Simulation summary

tetragonal Cu2CrS4 (space group P-42m, No. 111) (biaxially strained by +2% in the (001) plane) was studied in rVV10, where its strain energy per atom equals 5.749 meV per atom and its mean in-plane stress σ∥ (positive = tensile) equals 2.176 GPa.
Within r2SCAN with HSE06 band edges, Zr_Y in rhombohedral La3YO6 (space group R-3, No. 148) (under growth conditions most conducive to the defect, on the 3a site at (0, 0, 0)) (remark: further charges may be stable) is found to have a ΔEf(q = +1) with the Fermi energy at the VBM of -4.35 eV and a ΔEf(q = 0) with the Fermi energy at the VBM of 0.56 eV.
Within r²SCAN, monoclinic Ti2Pt3Cu4 (space group C2/m, No. 12) is found to have an avg. Im ε_inter for λ from 800 to 2500 nm of 27.
InAu2Bi (space group P1) was studied in r²SCAN, where its density ρ equals 12.97 g cm⁻³ and its average nearest-neighbor distance ⟨dNN⟩ equals 2.867 Å.
Within HSE06, monoclinic HfSnSe2Te2 (space group C2/m, No. 12) (remark: doubtful: it includes the strain energy of another functional's geometry) is found to have an E_f of -0.70 eV per atom.
Within PBEsol+DMFT, cubic ZrFe (space group Pm-3m, No. 221) is found to have a maximum long-time d-shell magnetic moment in the paramagnetic phase of 0.305 μ_B and a maximum instantaneous local moment of a d shell of 1.711 μ_B.
Within r²SCAN, the (10-12) surface of Lu5Si3C (space group P63/mcm) is found to have a work function φ of 3.55 eV.
Within r2SCAN+rVV10 and r2SCAN, rhombohedral BiScTe3 (space group R3m, No. 160) is found to have a largest longitudinal piezoelectric stress constant of 1.08 C m⁻², a maximum longitudinal piezoelectric coefficient d33* of 20.4 pC/N, a largest shear component of the piezoelectric strain tensor of 26.3 pC/N, an abs(dh) of 24.3 pC/N, a maximum longitudinal piezoelectric voltage coefficient g33* of 117 mV m/N and a highest thickness coupling coefficient k_t² of 12.0 %.
trigonal YbAl2Si2 (space group P-3m1, No. 164) was studied in r²SCAN, where its number of electrons in occupied 3p states per Si atom equals 3.1 and its occupied Si 3p band center relative to the Fermi level equals -3.07 eV.
Within HSE12, monoclinic C18Br2F10N2S2 (space group P21/c, No. 14) is found to have a computed electronic band gap of 3.49 eV.
KTlCu2Cl4 (space group I222) was studied in HSE06 (remark: doubtful), where its E_f equals -1.13 eV per atom.
hexagonal Ag5Si (space group P-62m, No. 189) was studied in LDA, where its density of states within about 0.2 eV of the Fermi energy equals 0.349 states/eV per atom.
Within r²SCAN, tetragonal MgHf2In (space group P4/mmm, No. 123) is found to have a volume-specific absorption cross-section σ_abs/V of a small sphere in H₂O (400–700 nm) of 18 μm²/μm³ and a volume-specific absorption cross-section σ_abs/V of a small sphere in H₂O (700–1350 nm) of 6.9 μm²/μm³.
Electrons in La4N2S3 (space group C2/m) was studied in r2SCAN + SOC, where its peak thermoelectric power factor per relaxation time at 300 K equals 8.0 ×10¹⁰ W/(m K² s), its peak thermoelectric power factor per relaxation time at 600 K equals 16 ×10¹⁰ W/(m K² s) and its peak thermoelectric power factor per relaxation time at 900 K equals 23 ×10¹⁰ W/(m K² s).
KErO2 (space group R-3m) was studied in r2SCAN shifted to the HSE06 gap, where its RI at 589 nm (polarization ⊥ c) equals 1.85 and its nc(589 nm) equals 1.78.
Within r2SCAN+rVV10, triclinic C14H8Cl2 (space group P-1, No. 2) is found to have a B0 of 13 GPa.
Within r²SCAN, AgAuTe2 (space group P4/mmm) is found to have a CIE L* of 71, a redness (a*) of 6, a CIE b* of -10 and a CIE 1976 a,b chroma of 12.
Within r²SCAN, LuAP (LuAlO3) is found to have a mean on-site interatomic force constant (IFC) for Lu of 261 N/m, a mean on-site interatomic force constant (IFC) for Al of 321 N/m and a mean on-site interatomic force constant (IFC) for O of 238 N/m.
tetragonal Ba2CuInO3S (space group P4/nmm, No. 129) (applied [110]–[001] shear of +1.5%) was studied in PET-OMAD-S (machine-learned potential), where its shear component of the stress tensor equals 0.638 GPa.
Within r²SCAN, orthorhombic Ti3SiO (space group Cmcm, No. 63) is found to have a magnetic moment of 0.00 Bohr magnetons per atom.
Within r2SCAN+rVV10 with HSE06 band edges, Ti_Al in wurtzite AlSb (space group P63mc, No. 186) (under the most favorable growth conditions for the defect) is found to have a ΔEf(q = +1) with the Fermi energy at the VBM of 1.39 eV, a ΔEf(q = 0) with the Fermi energy at the VBM of 1.71 eV and a ΔEf(q = -1) with the Fermi energy at the VBM of 2.64 eV.
Within r²SCAN, Sr3Pt7Al2 (space group R-3m) is found to have a CIE L* of 81, a redness (a*) of -3, a CIE b* of 2 and a CIE 1976 a,b chroma of 4.
Within r2SCAN+rVV10, monoclinic K4GaBr7 (space group C2, No. 5) is found to have a number of electrons in occupied 3p states per K atom of 6.0, a DOS-weighted average of E − E_VBM over occupied K 3p states of -12.03 eV, a number of electrons in occupied 4s states per Ga atom of 1.0, a DOS-weighted average of E − E_VBM over occupied Ga 4s states of -7.09 eV, a number of electrons in occupied 4p states per Ga atom of 1.6 and a number of electrons in occupied 4p states per Br atom of 5.6.
Within r2SCAN shifted to the HSE06 gap, K2NpF6 (space group Immm) is found to have a na(589 nm) of 1.47, a refractive index along the b axis at 589 nm of 1.48 and a nc(589 nm) of 1.50.
trigonal KBaInF6 (space group P-31c, No. 163) was studied in r2SCAN shifted to the HSE06 gap, where its RI at 589 nm (polarization ⊥ c) equals 1.46 and its nc(589 nm) equals 1.43.
Within PBEsol, CsScS2 (space group P63/mmc) is found to have a minimum optical phonon frequency ω_min at the Γ point (imaginary modes negative) of 50.47 cm^-1.
Within r²SCAN, tetragonal Cu15Ga4Si (space group P4/mmm, No. 123) is found to have a N(EF) of 0.26 per eV per atom.
P_S in cubic Ag3TaS4 (space group P-43m, No. 215) (under the most favorable growth conditions for the defect) was studied in r2SCAN+rVV10 with HSE06 band edges, where its ΔEf(q = 0) with the Fermi energy at the VBM equals 2.55 eV and its ΔEf(q = -1) with the Fermi energy at the VBM equals 3.63 eV.
Within PBEsol, cubic TiRhCoCd (space group F-43m, No. 216) is found to have an elastic constant C44 of 75.93 GPa, a Poisson's ratio (Voigt–Reuss–Hill average) of 0.354, an isotropic aggregate VP of 5.357 km/s, a polycrystalline transverse sound velocity of 2.547 km/s and a θD from the mean sound velocity of 352.7 K.
Within r2SCAN+rVV10 with HSE06 band edges, P_i in orthorhombic K3Na2SnP3 (space group Cmce, No. 64) (under the most favorable growth conditions for the defect) (remark: further charges may be stable) is found to have a defect formation enthalpy with the Fermi energy at midgap of 1.26 eV.
orthorhombic Ba5P2OS (space group Cmc21, No. 36) was studied in r2SCAN+rVV10, where its B0 equals 36 GPa.
Within r2SCAN+U, trigonal NaCaPuF6 (space group P3, No. 143) is found to have a formation energy relative to the convex hull of 5 meV per atom and a density ρ of 5.98 g cm⁻³.